Q: What does DFT (PBE) give for PrRu2Al2B in P4/mmm (remark: 4f moments left out)?
A: The magnetic moment is 0.00 μB per formula unit.

Task: estimate the r2SCAN meta-GGA result for LaNb3O6 in P63/mcm.
Answer: magnetic moment 0.00 μB per formula unit

Q: What does r2SCAN meta-GGA give for MnRh2Pd6 in C2/m (remark: not the ground state)?
A: The magnetic moment is 7.31 μB per formula unit.

Task: estimate the optB88-vdW result for RuFe2Pt in P4/mmm.
Answer: magnetic moment 0.00 μB per formula unit

Q: What does B3LYP give for RhSeSO8 in Cm (remark: another spin order may be lower)?
A: The magnetic moment is 1.00 μB per formula unit.

Q: What does DFT (PBEsol) give for Pd5InAs in P4/mmm?
A: The magnetic moment is 0.00 μB per formula unit.

Q: What does r2SCAN+rVV10 give for NiSnSb2S6 in P2_1?
A: The magnetic moment is 0.00 μB per formula unit.

Task: estimate the r2SCAN meta-GGA result for HfZr2O6 in P21/c.
Answer: magnetic moment 0.00 μB per formula unit